Simulation summary

Within PBE+D3(BJ), HfSn2S5Se [P3m1, #156] is found to have a unit-cell volume of 205.3 Å³ and a number of formula units Z of 1. Within PET-MAD-S 1.6 (machine-learned potential), CdSnGePAs [P1] is found to have a cell volume V of 120.5 Å³ and a number of formula units Z of 1. Ba2SrMgS4 [P2/m, #10] was studied in MACE-MPA-0 (machine-learned potential), where its unit cell volume equals 224.8 Å³ and its number of atoms in the cell equals 8. AgGaSe2 [Pmn2_1, #31] was studied in DFT (r2SCAN), where its unit cell volume equals 201.8 Å³, its number of formula units Z equals 2 and its volume per atom equals 25.23 Å³. Within HSE06+D3, YHTeSe [Pm, #6] is found to have a volume of the conventional unit cell (Z = 2) of 221.0 Å³ and a volume per atom of 27.63 Å³. Within rev-vdW-DF2, NbOCl3 [P-421m] is found to have a unit cell volume (20 atoms) of 456.9 Å³. Within r2SCAN+rVV10, Ag2ZnIn [Pmmn, #59] is found to have a unit cell volume of 139.6 Å³ and a number of atoms in the cell of 8. Within PET-OMat-S (machine-learned potential), Ga4NAs2P [R3m, #160] is found to have a cell volume (hexagonal axes) of 478.6 Å³, a number of atoms in the cell of 24 and a volume per atom of 19.94 Å³. SrV4O10 [P-1, #2] was studied in r2SCAN+rVV10, where its cell volume V equals 378.0 Å³, its number of atoms in the cell equals 30 and its volume per atom equals 12.60 Å³. Within WC, MnAsS [Pnma, #62] (remark: not the ground state) is found to have a volume of the conventional unit cell of 237.6 Å³ and a number of atoms in the cell of 12. Nd2BiN [P4/nmm, #129] was studied in r2SCAN+rVV10, where its cell volume V equals 207.4 Å³ and its number of atoms in the cell equals 8. MoAs2Te2 [P3m1, #156] was studied in r2SCAN+rVV10, where its cell volume (Z = 1) equals 129.2 Å³. Within DFT (PBEsol), TaRh2GaGe4 [P-4n2] is found to have a unit cell volume (Z = 4) of 504.3 Å³. La3Ga4Sn2 [C2/m] was studied in DFT (r2SCAN), where its volume of the unit cell (18 atoms) equals 466.0 Å³. Within DFT (LDA), zinc-blende SiGe is found to have a cell volume V (8 atoms) of 164.7 Å³ and a volume per atom of 20.59 Å³. Within hybrid DFT (HSE06), K3TeF [Pm-3m, #221] is found to have a unit cell volume of 148.0 Å³ and a number of formula units Z of 1. Within DFT (r2SCAN), Al4HfTiO10 [Amm2, #38] is found to have a conventional cell volume of 337.9 Å³ and a number of atoms in the cell of 32. Cs2GaP [I-4, #82] was studied in DFT (r2SCAN), where its unit cell volume (Z = 8) equals 1295 Å³. HfZrB2 [P4/mmm, #123] was studied in LAK, where its conventional cell volume equals 58.94 Å³, its number of formula units Z equals 1 and its volume per atom equals 14.73 Å³. L12 Pt3In [Pm-3m] was studied in SCAN, where its volume of the unit cell equals 62.97 Å³ and its number of atoms in the cell equals 4. Ti3NiPd2Ge3 [Amm2, #38] was studied in PET-OMat-S (machine-learned potential), where its volume of the unit cell equals 274.2 Å³ and its number of atoms in the cell equals 18. IrCuAl2 [Cmme] was studied in DFT (PBEsol), where its unit cell volume (16 atoms) equals 212.1 Å³. CoB [Pnma, #62] was studied in DFT (PBEsol), where its unit cell volume equals 60.15 Å³ and its number of formula units Z equals 4. Within r2SCAN+U, Hg2WO4 [C2/c] is found to have a unit cell volume (28 atoms) of 458.9 Å³ and a volume per atom of 16.39 Å³.